DFT results

compound  space group  case  theory  lattice thermal conductivity (k<sub>L</sub>) [W/(m K)]  lattice thermal conductivity κ<sub>l</sub> in the absence of isotopic disorder [W/(m K)]  lattice thermal conductivity of a polycrystal with 100 nm grains [W/(m K)]  thermal diffusivity of the lattice [mm²/s]  ρc_v [MJ/(m³ K)]  heat-capacity-weighted anharmonic linewidth-to-frequency ratio in percent
Mn<sub>2</sub>MgF<sub>6</sub>  P4<sub>2</sub>/mnm, No. 136  at 300 K  r²SCAN+U  6.7  6.7  5.2  2.3  2.86  2.5